Simulation summary

Within r2SCAN+rVV10, hexagonal Sm(0001) covered by body-centered cubic V(111) is found to have an ideal work of separation (W_sep) of 3.21 J/m2, a shortest interatomic distance across the interface of 2.67 Å and a work function difference (V minus Sm) of 0.465 eV.
Within r2SCAN+rVV10, C2/m Ti8Se3(001) on Fm-3m Cu(100) is found to have an ideal work of separation (W_sep) of 2.91 J/m2, a shortest interatomic distance across the interface of 2.46 Å and a work function difference (Ti8Se3 minus Cu) of -0.916 eV.
P6/mmm ThIr5(10-10) on R-3m CdCN2(01-12) was studied in r2SCAN+rVV10 (remark: this method failed a lab check: work of separation), where its ideal work of separation (W_sep) equals 1.89 J/m2.
wurtz-stannite Cu2MgSiSe4(110) covered by orthorhombic NiGe(011) was studied in r2SCAN+rVV10 (remark: this method failed a lab check: work of separation), where its ideal work of separation (W_sep) equals 0.71 J/m2.
cubic MgAl2O4(110) covered by body-centered cubic Ta(110) was studied in r2SCAN+rVV10 (remark: this method failed a lab check: work of separation), where its ideal work of separation (W_sep) equals 1.95 J/m2.
cubic CdSe(110) covered by chalcopyrite-type ZnSnSb2(110) was studied in r2SCAN+rVV10, where its ideal work of adhesion equals 1.05 J/m2, its shortest interatomic distance across the interface equals 2.46 Å and its potential energy step across the interfacial dipole layer equals -0.24 eV.
rhombohedral InSe(0001) covered by cubic ScAl3(100) was studied in r2SCAN+rVV10 (remark: this method failed a lab check: work of separation), where its ideal work of separation (W_sep) equals 0.69 J/m2.
the V(110)/Mo2N(001) interface was studied in r2SCAN+rVV10 (remark: this method failed its lab check), where its separation work equals 5.03 J/m2, its min(W_sep, 2γ_metal) equals 5.03 J/m2 and its wetting angle equals 44 °.
Within r2SCAN+rVV10, tetragonal BaNb4O6(001) covered by cubic NiAl(110) is found to have an ideal work of separation (W_sep) of 1.52 J/m2, a shortest interatomic distance across the interface of 2.15 Å and a work function difference (NiAl minus BaNb4O6) of 1.72 eV.
Within r2SCAN+rVV10, rhombohedral Bi2Te2S(0001) covered by cubic VN(100) (remark: this method failed a lab check: work of separation) is found to have an ideal work of separation (W_sep) of 0.476 J/m2.
Within r2SCAN+rVV10, orthorhombic Cs2S3(110) covered by rhombohedral RbLaS2(10-14) is found to have an ideal work of separation (W_sep) of 0.26 J/m2, a shortest interatomic distance across the interface of 3.08 Å and a dipole potential step across the interface of 0.44 eV.
P63/mmc C(0001) on I4/mmm Ba2PbO4(101), fit 2 was studied in r2SCAN+rVV10 (remark: this method failed a lab check: work of separation), where its ideal work of separation (W_sep) equals 0.316 J/m2.
Within r2SCAN+rVV10, rhombohedral Ga7Te10(01-12) covered by cubic InAs(110) is found to have an ideal work of separation (W_sep) of 0.580 J/m2, a shortest interatomic distance across the interface of 2.41 Å and a dipole potential step across the interface of -0.213 eV.
P6/mmm YGa2(0001) on P63/mmc Zr2InN(0001) was studied in r2SCAN+rVV10, where its ideal work of separation (W_sep) equals 3.34 J/m2, its shortest interatomic distance across the interface equals 2.72 Å and its work function difference (YGa2 minus Zr2InN) equals -0.57 eV.
Within r2SCAN+rVV10, tetragonal TaO2(100) covered by hexagonal Zr(0001) is found to have an ideal work of separation (W_sep) of 2.75 J/m2, a shortest interatomic distance across the interface of 1.99 Å and a work function difference (Zr minus TaO2) of 0.01 eV.
Within r2SCAN+rVV10, hexagonal Ru(0001) covered by D03-ordered Fe3Al(111) is found to have an ideal work of separation (W_sep) of 4.34 J/m2, a shortest interatomic distance across the interface of 2.39 Å and a work function difference (Fe3Al minus Ru) of -1.33 eV.